DFT results

crystal, theory, remark, result
Au(111)/NbP(101) interface, r²SCAN+rVV10, -, work of separation per unit area 2.47 J/m²; minimum interfacial distance 2.35 Å; contact potential difference Φ(Au) − Φ(NbP) 0.784 eV
Pnma Nb2C(100) on Immm K2PtS2(011), r²SCAN+rVV10, this method failed a lab check: work of separation, work of separation per unit area 1.12 J/m²